[r2SCAN] SrCaAl2Si2N6 in P1: electron band mass = 1.80 m_0
[HSE06] Ba₃Ga₂N₄ (barium gallium nitride) in Pnna, orthorhombic, (0 0 1) surface plane, top layer 3 Ba, then 2 N, from the bulk band edges: surface electron affinity = -0.22 eV
[r2SCAN] cubic PbZrO3 in Pm-3m: calculated band gap E_g = 2.85 eV
[r2SCAN+rVV10] Pt0.75Mo0.25Se2 in P-3m1, random alloy: mean atomic volume = 21.8 Å³ per atom
[r2SCAN] Ca3Mg2In2 in Immm: Ca 3d contribution to N(E_F) in states per eV per Ca atom = 0.40, In 5s contribution to N(E_F) in states per eV per In atom = 0.023, In 5p contribution to N(E_F) in states per eV per In atom = 0.46
[PBEsol] Pd₃RuSi₈ (palladium ruthenium silicide) in Pm3̄m, cubic: lowest zone-centre optic mode frequency (negative when imaginary) = 102.0 1/cm
[r2SCAN] Sr-Ir-Zn compound SrIr₅Zn₇ in C2, monoclinic, gallium replacing zinc (Ga(Zn)) (next to 4 Ir and 6 Zn), sublattice concentration 1/14: substitution energy = -0.37 eV
[r2SCAN+rVV10, from the elastic constants] F2 Mg3 O10 S6 Si4 W3 in Cm, monoclinic: longitudinal sound velocity v_l (polycrystalline average) = 5.06 km s⁻¹, v_t (polycrystal) = 2.89 km s⁻¹, Debye characteristic temperature from elastic data = 325 K
[r2SCAN+rVV10] Ba-Bi compound Ba₂Bi₃ in Immm, orthorhombic: net magnetic moment μ = 0.00 μ_B/atom
[r2SCAN+rVV10] rhombohedral Bi(0001)/rhombohedral Al₄C₃(0001) interface (remark: this method failed a lab check: work of separation): work per unit area to separate the interface into two free surfaces = 0.39 J m-2
[r2SCAN] Y-Ta-Pd compound Y₂TaPd₉ in P4/mmm, tetragonal: average Bader volume of Y = 13.2 Å3, average Bader volume of Ta = 13.1 Å3, average Bader volume of Pd = 17.6 Å3
[r2SCAN+rVV10 with HSE06 band edges] orthorhombic ScAlN₂(100) [wurtzite (11-20)]/hexagonal MoTe₂(0001) junction: valence band lineup (ScAlN₂ measured from MoTe₂) = 0.0755 eV, conduction band lineup (ScAlN₂ measured from MoTe₂) = 3.08 eV
[r2SCAN] Y₂CoNiGe₄ (yttrium cobalt nickel germanide) in Amm2, orthorhombic: average Bader volume of Y = 15.6 Å3, average Bader volume of Co = 14.2 Å3, average Bader volume of Ni = 14.6 Å3, average Bader volume of Ge = 20.1 Å3
[PBEsol] Ti₆MgS₂ (titanium magnesium sulfide) in P6̄2m, hexagonal: density of states N(E) averaged over approximately E_F ± 0.2 eV = 0.600 states/eV per atom
[r2SCAN+rVV10] Cr1 Cs1 Cu1 Se2 Te1 in P2₁/m, monoclinic: calculated E_g^SOC = 0.00 eV
[r2SCAN] As4 Ga3 In2 Sb1 in R3m, rhombohedral, same cell size and shape as In₂Ga₃P₄Sb: lowest zone-centre optic mode frequency (negative when imaginary) = 32.32 1/cm
[PET-OMat-S (machine-learned potential)] As3 Ge1 Ir4 La2 in P4̄m2, tetragonal, gallium replacing germanium (Ga(Ge)), sublattice concentration 1/4: substitution energy = 0.10 eV
[r2SCAN+rVV10] hexagonal Zr(101̄0)/hexagonal GaN(101̄0) interface: minimum interfacial distance = 2.03 Å, interfacial dipole energy = -0.711 eV
[r2SCAN] Ca5Mg4 in I4/mmm: plasma frequency = 3.33 eV, v_F,rms = 4.55 ×10⁵ m/s, product of electrical resistivity ρ and carrier mean free path λ = 21.8 ×10⁻¹⁶ Ω m², ħω_p,min = 3.21 eV, ω_p,max = 3.40 eV, ρλ along the most favorable axis = 21.0 ×10⁻¹⁶ Ω m²
[r2SCAN] Nb5Co4P4 in I4/m: Nb 4d contribution to N(E_F) in states per eV per Nb atom = 0.60, Co 3d contribution to N(E_F) in states per eV per Co atom = 0.66, P 3p contribution to N(E_F) in states per eV per P atom = 0.069
[r2SCAN] Cu2 S2 Si1 Te2 Zn1 in C2, monoclinic, temperature: 600 K: wavenumber below which vibrational modes carry 50% of the heat current = 35 1/cm, wavenumber below which vibrational modes carry 90% of the heat current = 56 1/cm
[r2SCAN] Cs₂SrPu₃O₁₂ (cesium strontium plutonium oxide) in R3̄m, rhombohedral: net magnetic moment μ = 0.00 μ_B/atom
[r2SCAN] Ag₃ScF₆ (silver scandium fluoride) in P6₃22, hexagonal: mean atomic volume = 15.3 Å³ per atom
[r2SCAN+U] hexagonal CsMnF3 in P63/mmc: shear modulus G = 26 GPa, Young's modulus = 67 GPa